compound; symmetry; functional; result
Sr₄SiGeO₈; No. 65; r2SCAN meta-GGA; "cell volume 350.7 Å³; number of atoms in the cell 28"
As4S3Te3; R3m; r2SCAN+rVV10; "cell volume (hexagonal axes) 722.7 Å³; number of atoms in the cell 30"